r²SCAN run on Cl₆Li₂Nb [Pnnm] finished: cell volume V = 401.9 Å³, number of atoms in the cell = 18
r²SCAN run on Ir₃W₂Zn [P4/mmm] finished: unit cell volume = 87.42 Å³, number of atoms in the cell = 6
AM05 run on AgHgPS4 [I-4] finished: unit cell volume = 336.9 Å³, number of atoms in the cell = 14
r²SCAN run on Ag₂CaCl₄ [C2/m] finished: cell volume (Z = 2) = 362.0 Å³
GGA-PBEsol run on ZrTi2Pd4Sb4 [I-42m] finished: cell volume V (22 atoms) = 468.5 Å³
GGA-PBE run on cassiterite (O₂Sn) finished: unit cell volume (Z = 2) = 74.98 Å³
BEEF-vdW run on CaYPt2 [C2] finished: unit cell volume = 184.6 Å³, number of atoms in the cell = 8
vdW-DF2 run on tetragonal scheelite BiVO4 [I41/a] finished: cell volume = 337.8 Å³, number of atoms in the cell = 24, volume per atom = 14.08 Å³
r²SCAN run on Ti11CrGa6 [P-62m] finished: cell volume (Z = 1) = 291.6 Å³
r²SCAN run on As₅Sb₃Si₄Zn₄ [P1] finished: unit cell volume (16 atoms) = 377.4 Å³
PET-MAD-S 1.6 (machine-learned potential) run on orthorhombic PdSn finished: cell volume V = 156.5 Å³, number of formula units Z = 4, volume per atom = 19.57 Å³
RPBE run on BeGeP₂ [I4̄2d] finished: cell volume = 289.9 Å³, number of atoms in the cell = 16
r2SCAN+rVV10 run on C₇H₅CaNO₅ [P2₁/c] finished: unit cell volume = 835.2 Å³, number of atoms in the cell = 76
GGA-PBEsol run on CaSe₆Sn₂Sr [Imm2] finished: unit cell volume (20 atoms) = 549.9 Å³, volume per atom = 27.49 Å³
GGA-PBEsol run on AgAl₄Cu₂ [R3̄m] finished: unit-cell volume (hexagonal axes) = 342.9 Å³, number of formula units Z = 3, volume per atom = 16.33 Å³
MACE-MPA-0+D3(BJ) (machine-learned potential) run on YAM (Al₂O₉Y₄) finished: unit cell volume = 823.6 Å³, number of atoms in the cell = 60
optB88-vdW run on Ti₃Zr [Pmm2] finished: unit cell volume = 74.43 Å³, number of formula units Z = 1
PET-MAD-S 1.6 (machine-learned potential) run on β-N₄Sn₃ finished: cell volume = 234.6 Å³, number of atoms in the cell = 14, volume per atom = 16.75 Å³
r2SCAN+rVV10 run on As₃Ba₂La₄O₂ [I4/mmm] finished: unit cell volume (Z = 2) = 598.2 Å³, volume per atom = 27.19 Å³
r²SCAN run on HfMo₂ [P6₃/mmc] finished: volume of the conventional unit cell (24 atoms) = 430.3 Å³, volume per atom = 17.93 Å³
GGA-PBEsol run on AlBSb₂ [P4̄m2] finished: conventional cell volume (Z = 1) = 93.35 Å³
PET-MAD-S 1.6+D3(BJ) (machine-learned potential) run on AtCa₃I₅ [R3] finished: conventional cell volume (hexagonal axes) = 1100 Å³, number of formula units Z = 3
HSE run on Li₂MgS₂ [Pmn2₁] finished: cell volume = 186.2 Å³, number of atoms in the cell = 10, volume per atom = 18.62 Å³
r²SCAN run on Hf2CoNi3Si4 [C222] finished: volume of the conventional unit cell (Z = 2) = 265.9 Å³